Calculated properties

crystal; symmetry; system; theory; remark; result
Sr₄RhTaO₈; Cmmm; Ta monovacancy; r2SCAN with HSE06 band edges; further charges may be stable; "lattice relaxation energy for electron capture by the -3 charge state 0.28 eV; PL FWHM (300 K, electron capture, initial charge -3) 0.28 eV"
Co₃Ni₄Pd; R-3m; double counting: fixed, bands: r2scan, kelvin: 600; r2SCAN+DMFT at 600 K with a fixed double counting; -; proportion of states on the magnetic ions at the poorer edge of the DMFT band gap, defined as 0 if the gap is absent or set by a broad band 0.00 %